Computed values

According to LDA, tetragonal zirconium niobium selenide (ZrNbSe4) (I-4m2) has a mean atomic volume of 22.2 Å³ per atom.